double perovskite Sr₂HoTaO₆
functional: r2SCAN
formation energy: -3.49 eV per atom

alpha-La₂W₂O₉, substitutional Nb impurity at the W site (Nb(W)), 2i site at (0.34, 0.35, 0.8)
functional: DD-RSH-CAM
transition level above valence band (+1/0): 1.52 eV
transition level below conduction band (+1/0): 4.08 eV
transition level above valence band (0/-1): 1.80 eV
transition level below conduction band (0/-1): 3.79 eV

orthorhombic Sc₃MgAl (space group Cmcm)
functional: r2SCAN
remark: metallic, and in good metals electrons carry most of the heat
bulk over shear modulus: 1.57
longitudinal sound speed: 6.48 km/s
transverse sound speed: 3.80 km/s
mean sound speed: 4.21 km/s
Debye temperature: 449 K
minimum lattice thermal conductivity: 1.0 W/(m K)

orthorhombic TiPt₂Ga₂ (space group Pmmn)
functional: r2SCAN
electrons per atom (filled shells, Ti 3d): 2.7
band centre from the Fermi level (filled shells, Ti 3d): -2.57 eV
electrons per atom (filled shells, Pt 5d): 8.9
band centre from the Fermi level (filled shells, Pt 5d): -4.17 eV
electrons per atom (filled shells, Ga 4s): 1.2
band centre from the Fermi level (filled shells, Ga 4s): -7.02 eV

trigonal AgAsTeO₆ (space group P-31c), free holes
functional: r²SCAN + spin-orbit coupling
remark: The undoped crystal's own electrons and holes change the coefficient by 10 μV/K or more up to 10¹⁸ per cm³ at 600 K and up to 10¹⁹ at 900 K, and the second set's often at heavier doping and lower temperature too. Those values, of which some even have their sign reversed, hang on the gap, and on giving electrons and holes the same relaxation time. r2SCAN usually makes a gap too narrow. HSE06 gives these bands a gap of 2.06 eV
highest power factor over relaxation time (300 K): 46 ×10¹⁰ W/(m K² s)
highest power factor over relaxation time (600 K): 57 ×10¹⁰ W/(m K² s)
highest power factor over relaxation time (900 K): 55 ×10¹⁰ W/(m K² s)

La3Co2Zn9 (space group Immm)
functional: r2SCAN
field gradient Vzz (Co): 3.76 ×10²¹ V/m²
field gradient's asymmetry (Co): 0.89
quadrupole coupling size (Co): 38.2 MHz
highest NQR line (Co): 7.48 MHz

Y8AsP4S3 (space group R-3m)
functional: r2SCAN
shear modulus: 63.2 GPa
Young's modulus: 154 GPa
Poisson ratio: 0.22
density: 4.64 g/cm³
hydrostatic bulk modulus: 91.4 GPa
universal anisotropy index: 0.50

tetragonal BaPd₂GeAs (space group I4/mmm)
functional: r2SCAN
shear modulus: 35.8 GPa
Young's modulus: 93.7 GPa
Poisson ratio: 0.31
density: 7.84 g/cm³
hydrostatic bulk modulus: 81.9 GPa
universal anisotropy index: 0.22

monoclinic Ca₄FeMn₂C₅ (space group C2/m)
functional: PBEsol
bulk modulus: 80 GPa

half-Heusler ScNiBi, (100) surface, spin-paired calculation
functional: r2SCAN
remark: may be polar
surface energy: 1.40 J/m²

cubic KNpF₆ (space group Fm-3m)
functional: r2SCAN
sizes of spin moments (with spin-orbit coupling, Np): 1.65 μB
net spin moment (with spin-orbit coupling): 1.89 μB per formula unit

tetragonal Hg₂PoTe (space group P4/mmm)
functional: HSE12
lowest optical phonon at the zone centre (negative if imaginary): 20.48 cm⁻¹

orthorhombic BaCa₂O₃ (space group Immm)
functional: rigid-ion Morse (force field)
lowest optical phonon at the zone centre (negative if imaginary): 108.0 cm⁻¹

tetragonal Pd₂MnGa (space group I4/mmm)
functional: r2SCAN
mean Bader charge (Pd): -0.68 e
mean Bader charge (Mn): 0.90 e
mean Bader charge (Ga): 0.45 e

RbGdTe2 (space group R-3m)
functional: r²SCAN+rVV10 shifted to the HSE06 gap
refractive index at 589 nm (across c): 2.95
refractive index at 589 nm (along c): 2.60

monoclinic InSb₃S₂Te₄ (space group Pm)
functional: r²SCAN+D3(BJ)
remark: doubtful
hole mass (harmonic mean over directions): 0.234 m_e